Computed values

## Ba2In3Ga5 in P-4m2
r²SCAN results
ΔE_hull: 31 meV atom⁻¹
E_coh: 3.03 eV atom⁻¹
D(EF): 0.30 per eV per atom
bare Sommerfeld coefficient: 7.0 mJ/(mol K²)
volumetric mass density: 6.32 g/cm3

## amorphous As27Ge15Se43Te15
r²SCAN+rVV10 results
remark: a learned potential made the glass
vibrational entropy at 300 K: 5.02 k_B per atom
zero-point vibrational energy: 26.3 meV atom⁻¹

## BaRuIrAs2 in I-4m2
PBEsol+DMFT results
Sommerfeld coefficient: 5.750 mJ/(mol K²)

## junitoite (CaZn2Si2O7·H2O)
r²SCAN results
molar heat capacity at constant volume at 50 K: 36 J/(mol K)
molar heat capacity at constant volume at 100 K: 100 J/(mol K)
molar heat capacity at constant volume at 200 K: 188 J/(mol K)
molar heat capacity at constant volume at 298 K: 242 J/(mol K)
molar heat capacity at constant volume at 600 K: 314 J/(mol K)
molar heat capacity at constant volume at 1000 K: 342 J/(mol K)